DFT results

Fe1 Ir1 Rh1 [I4mm] | r²SCAN | conventional cell volume (Z = 2) 80.40 Å³
Ge [I4/mmm] | RPBE+SOC | unit-cell volume (8 atoms) 210.5 Å³
La2 O6 Sr1 Ti1 [R-3] | SevenNet-0 (machine-learned potential) | conventional cell volume (hexagonal axes, Z = 3) 454.2 Å³
Si5 Ti1 W3 [Cm] | GGA-PBEsol | unit cell volume (Z = 2) 253.8 Å³